Calculations on tetragonal AgTi2 (I4/mmm) with DFT-r2SCAN yield an elastic stiffness constant C11 of 210 GPa, an elastic stiffness constant C12 of 42.0 GPa, an elastic stiffness constant C13 of 109 GPa, an elastic stiffness constant C33 of 149 GPa, an elastic stiffness constant C44 of 80.4 GPa and an elastic stiffness constant C66 of 28.5 GPa. Calculations on CaZnP14 (Pnma) with r2SCAN shifted to the HSE06 gap yield a calculated absorption onset relative to the band gap of 0.25 eV, an absorption threshold for vertical transitions at α = 10 μm⁻¹ of 2.59 eV, a direct contribution to the absorption coefficient at 589 nm of 0.67 per μm and a photovoltaic efficiency limit of a 0.5 μm film from direct optical transitions of 17.4 %. Calculations on TiCr5Ga2 (P-4m2) (-1.5% uniaxial strain along [100]) with PET-OMat-S (machine-learned potential) yield a strain energy of 2.287 meV atom⁻¹ and an axial stress under uniaxial loading (tensile positive) of -3.904 GPa. With rVV10, we obtain for triclinic SeTe2 (P1) a lowest zone-center optical phonon frequency (negative if imaginary) of 46.29 cm^-1. Calculations on monoclinic ScCaF5 (C2/c) with DFT-r2SCAN yield a hole Fröhlich parameter αh of 14.0 and a mean polar LO phonon energy of 54 meV. Calculations on orthorhombic GaV12Si3 (Pmmm) with DFT-r2SCAN yield an average partial charge on vanadium by Bader partitioning of 0.47 e, an average partial charge on gallium by Bader partitioning of -1.21 e and an average partial charge on silicon by Bader partitioning of -1.48 e. With r2SCAN+U, we obtain for rhombohedral UTl2RbI6 (R3) an E above hull of 32 meV atom⁻¹ and a density ρ of 4.90 g/cc. Calculations on tetragonal AlCo4Mn3 (I4/mmm) with DFT-r2SCAN yield a r.m.s. amplitude of thermal vibration of Mn along the c-axis at T = 298 K of 0.058 Å, a √⟨u_⊥c²⟩ of Mn at 298 K of 0.057 Å, a r.m.s. amplitude of thermal vibration of Co along the c-axis at T = 298 K of 0.059 Å, a √⟨u_⊥c²⟩ of Co at 298 K of 0.059 Å, a r.m.s. amplitude of thermal vibration of Al along the c-axis at T = 298 K of 0.063 Å and a √⟨u_⊥c²⟩ of Al at 298 K of 0.064 Å. With r2SCAN+U, we obtain for CuPdPt2O6 (Cmmm) a mean Bader atomic volume of copper of 9.8 Å³, a mean Bader atomic volume of palladium of 15.1 Å³, a mean Bader atomic volume of platinum of 13.0 Å³ and a mean Bader atomic volume of oxygen of 10.0 Å³. With DFT-r2SCAN, we obtain for cubic CrMoWV (F-43m) an average partial charge on vanadium by Bader partitioning of 0.78 e, an average partial charge on tungsten by Bader partitioning of -0.53 e, an average partial charge on molybdenum by Bader partitioning of -0.38 e and an average partial charge on chromium by Bader partitioning of 0.13 e. With DFT-r2SCAN, we obtain for tetragonal Al4Rh5Fe (P4/mmm) a calculated energy gap of 0.0 eV. With DFT-PBEsol, we obtain for monoclinic Sn3Cd2O8 (C2/m) (under 1.5 GPa pressure) (remark: without LO-TO splitting) a top zone-centre optical mode of 641 cm^-1. With r2SCAN with HSE06 band edges, we obtain for a NiGe contact to InAlAs2(110) (remark: this method failed a lab check: a barrier's change between two contacts on one III–V crystal; this method failed a lab check: a barrier's change between two nitrides or other such compounds on Si or Ge) an n-type Schottky barrier of 0.520 eV and a p-type Schottky barrier of 0.840 eV. Calculations on monoclinic Ir2SnTe6 (C2/m) with r2SCAN+rVV10 yield a real permittivity ε′ at 633 nm of 9.9 and a dielectric loss factor ε″ at 633 nm wavelength of 17. With MACE-MPA-0 (machine-learned potential), we obtain for tetragonal In2Co2Ir2ZrHf (P-4m2) a volume of 16 Å^3/atom. Calculations on the 99Ru Mössbauer spectrum of Sc6RuGe2 (P-62m) with DFT-r2SCAN yield a Ru isomer shift δ (vs. Ru metal) of 0.30 mm/s, a quadrupole coupling eQV_zz at the Ru site of 0.52 mm/s, a main component Vzz of the EFG tensor at Ru of 6.73 ×10²¹ V/m² and a Ru-site field-gradient asymmetry parameter of 0.00.